Calculated properties

Within r2SCAN+rVV10, ZnInAlS4 in Imma, #74 is found to have a bulk modulus B of 88 GPa.